At the r2SCAN+rVV10 level, GeAsP (P1) shows a smallest phosphorus–phosphorus separation d_min of 2.20 Å, a distance between the nearest germanium and phosphorus atoms of 2.32 Å and a distance between the nearest arsenic and phosphorus atoms of 2.37 Å.
According to DFT-r2SCAN, CrBa3N3 (P6_3/m, #176) has a Ba 5p orbital occupancy per atom of 6.0, an occupied Ba 5p band center relative to the Fermi level of -13.94 eV, a Cr 3d orbital occupancy per atom of 4.5, an occupied Cr 3d band center relative to the Fermi level of -3.58 eV, a N 2p orbital occupancy per atom of 4.3 and an occupied N 2p band center relative to the Fermi level of -3.58 eV.